MgAs in F-43m
functional: r²SCAN+rVV10
volume of the conventional unit cell (8 atoms): 217.6 Å³

Np2PuRb3S6 in C2/m
functional: r²SCAN+rVV10
volume of the conventional unit cell: 683.5 Å³
number of atoms in the cell: 24

Al3IrNi2Y3 in P-62m
functional: PBEsol
volume of the conventional unit cell (9 atoms): 163.4 Å³

LiAuSe in Cmcm
functional: PET-MAD-S 1.6 (machine-learned potential)
volume of the conventional unit cell (Z = 4): 297.0 Å³